According to PBEsol+DMFT, MgNi2Sb (space group Immm) has an electronic heat capacity coefficient γ of 4.396 mJ/(mol K²).
At the DFT (r2SCAN) level, Sr2Ti2As2OF2 (space group I4/mmm) shows a volume at 300 K of 17.97 Å³/atom, a density at 300 K of 4.87 g/cm³, a static bulk modulus of 76 GPa, a bulk modulus at 0 K of 74 GPa, a bulk modulus at 300 K of 72 GPa and a heat capacity at constant pressure at 300 K of 206.1 J/(mol K).
According to PBEsol+DMFT, W2RhCo (space group I4/mmm) has an electronic heat capacity coefficient γ of 5.360 mJ/(mol K²).
According to DFT (r2SCAN), La3Ag4Si4 (space group Immm) has an energy above hull of 29 meV/atom, a cohesive energy of 4.36 eV/atom, a states at Fermi level of 0.42 per eV per atom, an unenhanced Sommerfeld coefficient of 10.9 mJ/(mol K²) and a density of 6.60 g/cm³.
At the DFT (r2SCAN) level, HoV6Sn6 (space group P6/mmm) (remark: 4f levels left out) shows an energy above hull of 2 meV/atom, a states at Fermi level of 0.30 per eV per atom, an unenhanced Sommerfeld coefficient of 9.4 mJ/(mol K²), a density of 8.23 g/cm³ and a formation energy with spin-orbit coupling of -0.258 eV/atom.
According to DFT (r2SCAN), CaAg6Ga4 (space group P-6m2) has an energy above hull of 67 meV/atom, a cohesive energy of 2.91 eV/atom, a states at Fermi level of 0.36 per eV per atom, an unenhanced Sommerfeld coefficient of 9.2 mJ/(mol K²) and a density of 7.81 g/cm³.
According to r²SCAN+rVV10, CdC2H3PO3·H2O (space group Pmn21) has an isochoric heat capacity (50 K) of 38 J/(mol K), an isochoric heat capacity (100 K) of 79 J/(mol K), an isochoric heat capacity (200 K) of 130 J/(mol K), an isochoric heat capacity (298 K) of 166 J/(mol K), an isochoric heat capacity (600 K) of 230 J/(mol K) and an isochoric heat capacity (1000 K) of 266 J/(mol K).
At the DFT (r2SCAN) level, Nb6C5O (space group C2/m) shows an energy above hull of 38 meV/atom, a cohesive energy of 7.53 eV/atom, a states at Fermi level of 0.43 per eV per atom, an unenhanced Sommerfeld coefficient of 12.1 mJ/(mol K²) and a density of 7.73 g/cm³.
According to DFT (r2SCAN), La5GaSn2 (space group I4/mcm) has an energy above hull of 5 meV/atom, a cohesive energy of 4.37 eV/atom, a states at Fermi level of 0.79 per eV per atom, an unenhanced Sommerfeld coefficient of 14.88 mJ/(mol K²), a density of 6.38 g/cm³ and a formation energy with spin-orbit coupling of -0.744 eV/atom.
According to PBEsol+DMFT, Ti5Se4 (space group I4/m) has an electronic heat capacity coefficient γ of 22.698 mJ/(mol K²).
At the DFT (r2SCAN) level, Sr2Ir3Al9 (space group Cmcm) shows an energy above hull of 0.0 meV/atom, a cohesive energy of 4.83 eV/atom, a states at Fermi level of 0.28 per eV per atom, an unenhanced Sommerfeld coefficient of 9.4 mJ/(mol K²), a density of 6.67 g/cm³ and a formation energy with spin-orbit coupling of -0.732 eV/atom.
At the r²SCAN+U level, Ca2SnVO6 (space group P21/c) shows a vibrational entropy (50 K) of 7 J/(mol K), a vibrational entropy (100 K) of 37 J/(mol K), a vibrational entropy (200 K) of 117 J/(mol K), a vibrational entropy (298 K) of 187 J/(mol K), a vibrational entropy (600 K) of 339 J/(mol K) and a vibrational entropy (1000 K) of 461 J/(mol K).
According to DFT (r2SCAN), La4ZnC (space group C2/c) has an energy above hull of 95 meV/atom, a cohesive energy of 4.27 eV/atom, a states at Fermi level of 0.86 per eV per atom, an unenhanced Sommerfeld coefficient of 12.18 mJ/(mol K²) and a density of 5.88 g/cm³.
According to PBEsol+DMFT, TiNbAl6 (space group Cmme) (at 8 GPa) has an electronic heat capacity coefficient γ of 6.264 mJ/(mol K²).
At the DFT (r2SCAN) level, Ba3Sr4Ag4 (space group Immm) shows an energy above hull of 60 meV/atom, a cohesive energy of 2.41 eV/atom, a states at Fermi level of 0.76 per eV per atom, an unenhanced Sommerfeld coefficient of 19.8 mJ/(mol K²) and a density of 4.56 g/cm³.
According to DFT-PBEsol, HgCdSeTe (space group I212121) has a lowest optical phonon at the zone centre (negative if imaginary) of 22.24 cm⁻¹, a mean linear thermal expansion coefficient at 300 K of 3.589 10⁻⁶/K, a mean Grüneisen parameter at 300 K of 0.386, a heat capacity at constant pressure at 300 K of 97.36 J/(mol K) and an entropy at 298.15 K of 195.56 J/(mol K).
According to PBEsol+DMFT, RhPt4 (space group I4/m) has an electronic heat capacity coefficient γ of 29.480 mJ/(mol K²).
According to DFT (r2SCAN), BaPd3P (space group P4/nmm) has an energy above hull of 32 meV/atom, a cohesive energy of 4.35 eV/atom, a states at Fermi level of 0.49 per eV per atom, an unenhanced Sommerfeld coefficient of 5.80 mJ/(mol K²) and a density of 8.22 g/cm³.
At the DFT-PBEsol level, TiTaCu2 (space group Pmmm) shows a lowest optical phonon at the zone centre (negative if imaginary) of 107.0 cm⁻¹, a mean linear thermal expansion coefficient at 300 K of 10.66 10⁻⁶/K, a mean Grüneisen parameter at 300 K of 1.852, a heat capacity at constant pressure at 300 K of 98.88 J/(mol K) and an entropy at 298.15 K of 138.04 J/(mol K).
At the DFT (r2SCAN) level, HfNi4Ru (space group F-43m) shows an energy above hull of 65 meV/atom, a cohesive energy of 5.48 eV/atom, a states at Fermi level of 1.26 per eV per atom, an unenhanced Sommerfeld coefficient of 17.88 mJ/(mol K²), a density of 11.39 g/cm³ and a formation energy with spin-orbit coupling of -0.272 eV/atom.
At the DFT (r2SCAN) level, AuCoO2 (space group R-3m) shows an entropy at 298.15 K of 75.16 J/(mol K).
At the PBEsol+DMFT level, Mo3VSe3Te5 (space group P3m1) (at 6 GPa) shows an electronic heat capacity coefficient γ of 21.94 mJ/(mol K²).
At the r²SCAN with the coupling to phonons level, alpha-titanium (space group P63/mmc) shows a Sommerfeld coefficient γ in r2SCAN, with any correction for spin-orbit coupling of 2.86 mJ/(mol K²). Experimentally, it has a Sommerfeld coefficient of 3.45 mJ/(mol K²) (α (hcp)).
At the DFT (r2SCAN) level, Pd7Bi2 (space group P42/mnm) shows an energy above hull of 3 meV/atom, a cohesive energy of 3.92 eV/atom, a states at Fermi level of 0.50 per eV per atom, an unenhanced Sommerfeld coefficient of 10.62 mJ/(mol K²), a density of 12.63 g/cm³ and a formation energy with spin-orbit coupling of -0.168 eV/atom.